According to GGA-PBEsol, Ti7WN8 (space group Fm-3m) has a shear modulus G of 192 GPa and a Young modulus of 478 GPa.
At the r²SCAN level, Ti$_2$VPt (space group P4$_2$/mmc) shows a magnitude of m$_s$(V) with SOC of 0.73 Bohr magnetons.